Computed values

compound	space group	functional	remark	result
LiVTc2O6	R3	r2SCAN+U	-	unit cell volume (hexagonal axes, Z = 3) 309.9 Å³
tetragonal Nb<sub>2</sub>Co<sub>2</sub>Ir	P4/mbm, #127	r2SCAN	-	cell volume (Z = 2) 141.1 Å³
TaWNb2P4	Amm2	PET-OMat-S (machine-learned potential)	-	unit cell volume 250.8 Å³; number of formula units Z 2
cubic Li<sub>3</sub>Pt	Fm-3m, #225	PBEsol	doubtful	volume of the unit cell 221.3 Å³; number of atoms in the cell 16
layered lithium chromium oxide	R-3m, #166	rigid-ion Morse (force field)	not the ground state	volume of the conventional unit cell (hexagonal axes, 12 atoms) 105.5 Å³
hexagonal Ta<sub>4</sub>Cu<sub>3</sub>	P6/mmm, #191	OFR2	-	volume of the unit cell (Z = 1) 104.7 Å³
orthorhombic trinickel disulfide	Cmcm, #63	r2SCAN	-	unit cell volume 243.0 Å³; number of atoms in the cell 20; volume per atom 12.15 Å³
C18H10Se4	P-1	rVV10	-	cell volume V (32 atoms) 389.3 Å³; volume per atom 12.16 Å³
Ag2GeS3	Cc	r2SCAN	-	cell volume V 533.5 Å³; number of formula units Z 4
HfMn6Sn6	P6/mmm	r2SCAN	-	unit cell volume 242.8 Å³; number of formula units Z 1; volume per atom 18.68 Å³
RhIrIn2	P4/mmm	PBE	-	volume of the unit cell (4 atoms) 68.32 Å³
rhombohedral ScNb<sub>3</sub>Fe<sub>8</sub>	R3m, #160	r2SCAN	-	volume of the conventional unit cell (hexagonal axes) 499.3 Å³; number of atoms in the cell 36
trigonal Ta<sub>2</sub>TiSiC<sub>4</sub>	P3m1, #156	r2SCAN	-	unit-cell volume (Z = 1) 103.0 Å³; volume per atom 12.88 Å³
orthorhombic RbBaBi<sub>2</sub>MnFe<sub>3</sub>O<sub>10</sub>	Pmm2, #25	r2SCAN	-	unit-cell volume 240.7 Å³; number of atoms in the cell 18
rhombohedral LaYO<sub>2</sub>	R-3m, #166	MACE-MPA-0 (machine-learned potential)	-	volume of the unit cell (hexagonal axes) 254.5 Å³; number of formula units Z 3
orthorhombic Sr<sub>3</sub>Pt<sub>4</sub>Al<sub>4</sub>	Cmcm, #63	r2SCAN	-	unit cell volume (Z = 4) 981.2 Å³; volume per atom 22.30 Å³
tetragonal AcPt<sub>2</sub>Ge<sub>2</sub>	I4/mmm, #139	r2SCAN	-	volume of the conventional unit cell (Z = 2) 207.3 Å³
wurtzite magnesium telluride	-	MACE-MPA-0 (machine-learned potential)	-	volume of the unit cell (Z = 2) 137.9 Å³
eulytine (bismuth orthosilicate)	-	rev-vdW-DF2	-	cell volume V 1103 Å³; number of atoms in the cell 76; volume per atom 14.51 Å³
tetragonal Zr<sub>2</sub>Tl	I4/mmm, #139	PBEsol	-	volume of the unit cell (Z = 2) 132.6 Å³
BiNbTe4	Pmn21	PBE+D3(BJ)	-	cell volume 360.3 Å³; number of formula units Z 2
orthorhombic aluminium phosphate	Cmmm, #65	PBEsol	-	unit-cell volume 96.65 Å³; number of formula units Z 2
orthorhombic Mo<sub>3</sub>Ag	Cmmm, #65	PET-OMAD-S (machine-learned potential)	-	volume of the conventional unit cell (8 atoms) 124.8 Å³
Hg5S3Te2	R3m	Stillinger-Weber (force field)	-	unit cell volume (hexagonal axes) 844.2 Å³; number of formula units Z 3